Calculated properties

According to r2SCAN, PbCdSe2 (C2/m) has an average distance from the Cd site to its 6 nearest neighbors of 2.904 Å.
According to r2SCAN, MgTaCoIr (F-43m) has a shear modulus of 98.7 GPa, a modulus of elasticity of 254 GPa, a Poisson ratio (ν) of 0.29, a mass per unit volume of 12.9 g/cm³, an incompressibility K of 198 GPa and a universal anisotropy index A^U of 0.43.
At the PET-MAD-S 1.6 (machine-learned potential) level, Ca4ZnIn (P4/mmm) shows a lowest Γ-point phonon frequency excluding acoustic modes (imaginary reported as negative) of 48.06 1/cm.
At the r2SCAN level, a neutral Bi-site vacancy in Ca4Bi2O9 (P-3c1, trigonal) (in the bismuth-rich limit) shows a defect formation enthalpy ΔHf of 7.99 eV.